First-principles data

r²SCAN+SOC run on In4NAs3 (space group P3m1), using the In4NP3 cell parameters finished: N(E) within ~0.2 eV of EF = 0.060 states/eV per atom
PBEsol run on Rh2Fe3 (space group I4/mmm) finished: N(E) within ~0.2 eV of EF = 1.003 states/eV per atom, spin polarization around the Fermi energy = -45.26 %, polycrystalline shear modulus in the Voigt-Reuss-Hill approximation = 86.17 GPa, Young's modulus (Voigt–Reuss–Hill average) = 226.8 GPa, elastic modulus C11 = 276.0 GPa, elastic modulus C12 = 167.6 GPa
r2SCAN run on Ta2WTi2 (space group I4mm) finished: N(E) within ~0.2 eV of EF = 1.625 states/eV per atom, orientationally averaged unscreened plasma frequency = 5.868 eV, ab-plane unscreened plasma frequency = 6.622 eV, free-carrier plasma energy in the c direction = 3.949 eV, direction-averaged resistivity scaling figure of merit (ρ0λ) = 5.398 10⁻¹⁶ Ω m², (ρλ)_ab = 4.317 10⁻¹⁶ Ω m²
PBEsol+SOC run on lead disulfide (PbS2) (space group P4/nmm), using the NpS2 cell parameters finished: N(E) within ~0.2 eV of EF = 0.538 states/eV per atom